scheelite-type PbMoO₄ by r²SCAN -> r2SCAN starting-point direct band gap 3.35 eV
Lu₂OBrCl₅ (Cm) by r²SCAN -> r2SCAN starting-point direct band gap 2.75 eV
K₃As (P6₃/mmc) by r²SCAN -> r2SCAN starting-point direct band gap 0.61 eV
BiBr₂F (Pmmn) by r²SCAN -> r2SCAN starting-point direct band gap 2.86 eV
Cu₂Ga₂Te₃S (Cm) by r²SCAN -> r2SCAN starting-point direct band gap 0.61 eV